Computed values

[EAM (force field)] AgAl3 in Pm-3m: unit cell volume = 66.79 Å³, number of atoms in the cell = 4